DFT results

When HfVS2Te2 (P-6m2) is calculated with r2SCAN+rVV10, the unit-cell volume (6 atoms) is 144.3 Å³.